According to DFT-HSE06, tin(II) methylphosphonate (P2<sub>1</sub>/c, no. 14) has a computed monolayer band gap of 4.94 eV. At the DFT-r2SCAN level, NbNi6Zn (P4/mmm) shows a real part of the dielectric constant at a wavelength of 633 nm of -12 and an absorptive part ε<sub>2</sub> of the complex permittivity for 633 nm light of 37. At the DFT-r2SCAN level, Ba<sub>2</sub>Sb<sub>2</sub>Sr (P-3m1, no. 164) shows a computed band gap of 0.57 eV. At the DFT-HSE06 level, lithium nitride (P6/mmm, no. 191) shows a high-frequency dielectric constant ε<sub>∞</sub> of 4.72, a real part of the refractive index of 2.17, a refractive index anisotropy (Δn) of 0.051, an optical reflectivity at photon energies below E<sub>g</sub> of 0.136 and an α<sub>el</sub> of 5.75 Å³ per formula unit. Measurements on Li3N (P6/mmm) find a refractive index of 2.12 (at 589 nm, only one index listed).